First-principles data

| crystal | space group | system | method | remark | VBM depth below vacuum (semi-local functional) [eV] | surface χ (semilocal DFT) [eV] |
|---|---|---|---|---|---|---|
| rhombohedral Li2Cd3O4 | R-3m, rhombohedral | (0001) facet, against: water | r2SCAN meta-GGA | - | 3.87 | 2.76 |
| monoclinic Li4Zn2GaSbSe2S6 | C2, monoclinic | (111) facet | r2SCAN meta-GGA | from the mean of two faces 0.8 eV apart; about 0.8 eV more on a face of like energy | 5.84 | 4.28 |
| cubic La2Te2O7 | Fd-3m, cubic | (100) facet | r2SCAN+rVV10 | a learned potential puts a cut that couldn't be used 0.17 J/m² lower; the crystal distorts in a learned potential | 3.42 | 1.68 |
| La2MgSiN4 | P21/m | (10-1) surface | r2SCAN+rVV10 | - | 2.91 | 1.47 |
| trigonal W6Mo3Se26S16 | P3, trigonal | (0001) facet | r2SCAN+rVV10 | - | 5.44 | 4.07 |
| chalcopyrite MgSnAs2 | I-42d, tetragonal | (110) facet, atoms: as cut | r2SCAN+rVV10 | - | 4.95 | 3.94 |
| rhombohedral Li3ScO3 | R-3, rhombohedral | (10-10) facet | r2SCAN+rVV10 | about 1.6 eV more on a face of like energy | 4.54 | -0.69 |
| orthorhombic RbBiZnTe3 | Cmcm, orthorhombic | (130) facet | r2SCAN+rVV10 | - | 4.65 | 4.05 |
| wurtsalt ZnZrN2 | - | (11-20) facet | r2SCAN+D3 | a learned potential puts a cut that couldn't be used 0.16 J/m² lower | 4.29 | 1.80 |